Calculated properties

DFT (r2SCAN) run on CuAuF5(010) surface [P-1, triclinic], terminated by half a layer of Au over F, from the bulk band edges finished: surface ionization potential = 7.61 eV
r2SCAN+U run on Ba2FeGe2O7(101) surface [P-421m, tetragonal], terminated by O over Ba, 2 O, Ge and FeO, from the bulk band edges finished: surface ionization potential = 3.72 eV
DFT (r2SCAN) run on CdIn2SiTe4(110) surface [I-42m, tetragonal] finished: surface ionization potential = 4.41 eV
PBEsol+D3 run on barium metasilicate (BaSiO3) [P212121, orthorhombic], (001)-oriented surface, 12.4 Å film finished: surface ionization potential = 4.61 eV
MS1 run on MgPb2S3 [Immm], (010) surface, 11.5 Å film finished: surface ionization potential = 4.33 eV
DFT (r2SCAN) run on HfSiO4 [I41/amd], (100) surface finished: surface ionization potential = 7.79 eV
DFT (r2SCAN) run on Cu2ZnSiSeS3 [Cm], (110) surface, ending in half a plane of Zn over S, from the bulk band edges finished: surface ionization potential = 5.26 eV
hybrid DFT (HSE06) run on V2Fe3Ge2(01-15) surface [R3m, rhombohedral], terminated by V over Fe and Ge, from the bulk band edges finished: surface ionization potential = 4.44 eV
rev-vdW-DF2 run on CuSO4 [P21/m], sheet, 3 layers (remark: not the ground state) finished: surface ionization potential = 7.30 eV
hybrid DFT (HSE06) run on AgP2 [P21/c], (10-1) surface, ending in P over P and Ag, from the bulk band edges finished: surface ionization potential = 5.48 eV
DFT (r2SCAN) run on RhAsO4 [I41md], (101) surface, ending in O over RhO2, from the bulk band edges finished: surface ionization potential = 6.70 eV
r2SCAN+rVV10 run on CdZnTeSe [Cc], (20-1) surface, ending in ZnTe over CdSe, from the bulk band edges finished: surface ionization potential = 5.61 eV
DFT (r2SCAN) run on BaZrN2 [P4/nmm], (001) surface finished: surface ionization potential = 2.21 eV
hybrid DFT (HSE06) run on Ba2Sc2(B2O5)(BO3)2(001) surface [C2/c, monoclinic], terminated by half a layer of Sc2O2 over O, from the bulk band edges finished: surface ionization potential = 6.15 eV
r2SCAN+rVV10 run on ordered AlSb0.25As0.75(210) surface [P-43m, cubic], terminated by Al over SbAs, from the bulk band edges finished: surface ionization potential = 5.15 eV
r2SCAN+U run on BaW2O6(11-1) surface [C2/m, monoclinic], terminated by 2 O over W, from the bulk band edges finished: surface ionization potential = 5.25 eV
PBEsol+SOC run on zirconium nitride iodide (ZrNI), nanosheet finished: ionization potential = 5.51 eV
hybrid DFT (HSE06) run on barium trisulfide (BaS3) [P21212, orthorhombic], (010)-oriented surface, terminated by half a layer of S over S, from the bulk band edges finished: surface ionization potential = 6.26 eV
hybrid DFT (HSE06) run on SrBiSe2F(111) surface [P4/nmm, tetragonal], terminated by half a layer of F over Se, from the bulk band edges finished: surface ionization potential = 5.27 eV
hybrid DFT (HSE06) run on Sc7Cl12(10-10) surface [R3, rhombohedral], terminated by Cl over Cl, Cl (out of ScCl), Sc, Cl, Sc, Cl, Cl, Sc and Sc, from the bulk band edges finished: surface ionization potential = 4.62 eV
hybrid DFT (HSE06) run on Sr2CoN2 [I4/mmm], (101) surface, ending in Sr over N, from the bulk band edges finished: surface ionization potential = 2.69 eV
hybrid DFT (HSE06) run on Bi6O8S [R-3], (01-12) surface, ending in BiO over O, from the bulk band edges finished: surface ionization potential = 5.16 eV
hybrid DFT (HSE06) run on KNdGeS4(10-4) surface [P21, monoclinic], terminated by K (out of K2Nd2Ge2) over S, half a layer of K2Nd2Ge2, 3 S, S, 3 S, KNd2Ge2 (out of K2Nd2Ge2) and 3 S, from the bulk band edges (remark: 4f levels left out) finished: surface ionization potential = 4.63 eV
r2SCAN+U run on Ga2CrMoO6(100) surface [C2/c, monoclinic], terminated by Ga over O, from the bulk band edges finished: surface ionization potential = 6.80 eV